| Crystal | Space group | Functional | Remark | Result |
|---|---|---|---|---|
| PbSi₃ | Pmmn | SCAN+rVV10 | - | unit-cell volume 190.6 Å³; number of formula units Z 2 |
| MoSb₂O₈ | P2₁ | r²SCANh | - | unit-cell volume (22 atoms) 258.9 Å³ |
| GaPtRe₂ | Pmmm | GGA-PBEsol | - | unit-cell volume 58.41 Å³; number of formula units Z 1 |
| K2Ti3O7 | Aem2 | r²SCAN+rVV10 | - | unit-cell volume 985.0 Å³; number of formula units Z 4; volume per atom 20.52 Å³ |
| RbAuF6 | R-3 | r²SCAN | - | unit-cell volume (hexagonal axes, 24 atoms) 380.5 Å³ |
| RuCrV₆ | P4/mmm | GGA-PBEsol | - | unit-cell volume 101.0 Å³; number of atoms in the cell 8 |
| Al₃AgLa₃Ge₂ | P-62m | r²SCAN | - | unit-cell volume (9 atoms) 210.2 Å³ |
| Mg₄K₂Cs₂SbAs₃ | I4mm | optB88-vdW | - | unit-cell volume 732.9 Å³; number of formula units Z 2 |
| Co2SiWO7 | Cm | PET-OMat-S (machine-learned potential) | - | unit-cell volume 279.3 Å³; number of formula units Z 2; volume per atom 12.69 Å³ |
| Mo4S7Se | Pm | GFN1-xTB (tight binding) | doubtful: it relaxed to a cell whose proportions differ from the given one's by over 8% | unit-cell volume 218.4 Å³; number of formula units Z 1; volume per atom 18.20 Å³ |
| Al₃BS₆ | P2₁/c | r²SCAN | - | unit-cell volume 922.8 Å³; number of formula units Z 4; volume per atom 23.07 Å³ |
| ZnMnY₂C | P4/mmm | HSE | doubtful: it relaxed to a cell whose proportions differ from the given one's by over 8% | unit-cell volume (Z = 1) 99.25 Å³ |
| CaScVO4 | Pnma | r²SCAN | - | unit-cell volume 312.8 Å³; number of formula units Z 4 |
| Al₈AgTi₂ | P4/mmm | EAM (force field) | - | unit-cell volume (11 atoms) 197.0 Å³ |
| NiCo | Pm-3m | HISS | - | unit-cell volume 22.89 Å³; number of formula units Z 1; volume per atom 11.45 Å³ |
| Zr8AgAl2Pb4N4 | Pmm2 | r²SCAN | - | unit-cell volume (Z = 1) 367.8 Å³; volume per atom 19.36 Å³ |